Calculated properties

We ran r²SCAN on a (010) slab of Cu₂CdGeTe₃Se (Cm) (remark: on (010), next to Cu) and found that its H₂ dissociation barrier relative to the adsorbed molecule at the r2SCAN level is 0.66 eV, its activation barrier E_a for dissociative adsorption of H₂(g) calculated with the r2SCAN functional is 0.587 eV and its E_TS(H₂ dissociation, r²SCAN) is 0.59 eV.